Computed values

| Compound | Space group | Functional | Result |
|---|---|---|---|
| Nb2Mo3 | I4/mmm | PET-MAD-S 1.6 (machine-learned potential) | cell volume 166.4 Å³; number of formula units Z 2 |
| Mn2Ga3 | P4/m | r2SCAN | cell volume (Z = 2) 144.2 Å³; volume per atom 14.42 Å³ |
| SrLaH5 | P4/mmm | r2SCAN | cell volume V (7 atoms) 90.72 Å³ |
| Hf2Mo3N5 | R-3m | PBEsol | volume of the conventional unit cell (hexagonal axes, Z = 3) 313.7 Å³; volume per atom 10.46 Å³ |
| marcasite-type ruthenium diarsenide | Pnnm | BLYP | volume of the unit cell (Z = 2) 109.6 Å³ |
| Sb2Te3 | R-3m | r²SCAN+rVV10 | volume of the unit cell (hexagonal axes) 494.3 Å³; number of formula units Z 3 |
| InAlB2P4 | I-42m | PBEsol | unit-cell volume 264.9 Å³; number of atoms in the cell 16; volume per atom 16.56 Å³ |
| K6AsBi | P-6m2 | PBEsol | cell volume V 323.3 Å³; number of formula units Z 1 |
| Ti2B16ON16(BO3)2 | P-3 | r2SCAN | unit cell volume (Z = 1) 468.3 Å³ |
| cubic perovskite BaNbO3 | - | PBE | cell volume (5 atoms) 69.98 Å³ |
| CuAl3As2Se2 | P-4m2 | HSE06 | unit-cell volume 179.4 Å³; number of formula units Z 1; volume per atom 22.43 Å³ |
| TaNb2W3Mo6 | Immm | r2SCAN | unit cell volume (24 atoms) 388.3 Å³; volume per atom 16.18 Å³ |
| Ba6Te2S3Se | C2 | PBEsol | volume of the conventional unit cell 853.4 Å³; number of formula units Z 2 |
| molybdenum phosphide | I41md | PBEsol | unit cell volume 113.5 Å³; number of atoms in the cell 8 |
| ZnRh2In | Fm-3m | CHGNet 0.3.0 (machine-learned potential) | volume of the conventional unit cell 247.3 Å³; number of atoms in the cell 16; volume per atom 15.46 Å³ |
| ZrVW | P-4m2 | PBE | unit cell volume 211.9 Å³; number of formula units Z 4 |
| Lu4Si3GeS4 | I-42m | PBEsol | volume of the conventional unit cell 442.1 Å³; number of atoms in the cell 24 |
| HgGe2Br6 | P-3m1 | rVV10 | unit cell volume (9 atoms) 270.9 Å³ |
| SrNi2As2 | I4/mmm | PET-OMat-S (machine-learned potential) | unit cell volume 179.4 Å³; number of formula units Z 2; volume per atom 17.94 Å³ |
| Sr3Ca2Bi2O2 | P-4m2 | HSE06 | conventional cell volume (9 atoms) 243.4 Å³ |
| rock-salt zirconium monoboride | - | r2SCAN | volume of the conventional unit cell (8 atoms) 118.6 Å³ |
| NbMnCo2 | Imm2 | r2SCAN | unit-cell volume (8 atoms) 106.2 Å³; volume per atom 13.28 Å³ |
| Hf2TiSnO8 | P2 | PBE | unit-cell volume (Z = 1) 164.1 Å³; volume per atom 13.67 Å³ |
| Zr2PtPdSi2 | Pmn21 | PBEsol | unit cell volume 192.8 Å³; number of atoms in the cell 12 |
| Zr2Zn2AlIn3 | Fmmm | PET-OMat-S (machine-learned potential) | unit cell volume 629.7 Å³; number of formula units Z 4 |
| CoRhNiAg | Cmm2 | PBEsol | volume of the unit cell (Z = 2) 105.1 Å³ |
| NaSi2BO6 | P43 | PBEsol | unit cell volume 462.8 Å³; number of formula units Z 4 |
| RbCuCaS2 | Cmme | TM | unit cell volume 552.0 Å³; number of formula units Z 4 |
| Pr3InO | Pm-3m | PBEsol | cell volume (Z = 1) 112.8 Å³ |
| 3R-molybdenum ditelluride | R3m | rVV10 | unit cell volume (hexagonal axes, Z = 3) 239.8 Å³ |
| CuMg4As3 | P-6m2 | PET-OMAD-S (machine-learned potential) | conventional cell volume (8 atoms) 168.8 Å³ |
| PtV26N27 | P-6m2 | r2SCAN | volume of the unit cell 463.9 Å³; number of atoms in the cell 54 |